Calculated properties

formula; space group; method; remark; result
Sb2TeS5; Cmcm, no. 63; r2SCAN + SOC; The undoped crystal's own electrons and holes change the coefficient by 10 μV/K or more up to 10¹⁹ per cm³ at 600 K and up to 10²⁰ at 900 K, and the second set's often at heavier doping and lower temperature too. Those values, of which some even have their sign reversed, hang on the gap, and on giving electrons and holes the same relaxation time. r2SCAN usually makes a gap too narrow; "undoped a-axis Seebeck coefficient at 300 K -448 μV/K; undoped a-axis Seebeck coefficient at 600 K -290 μV/K; undoped a-axis Seebeck coefficient at 900 K -239 μV/K; Seebeck coefficient along b at zero doping and T = 300 K 677 μV/K; Seebeck coefficient along b at zero doping and T = 600 K 474 μV/K; Seebeck coefficient along b at zero doping and T = 900 K 392 μV/K"
Li2CaOTe; P4/mmm; hybrid DFT (HSE06); -; calculated Eg^dir 3.061 eV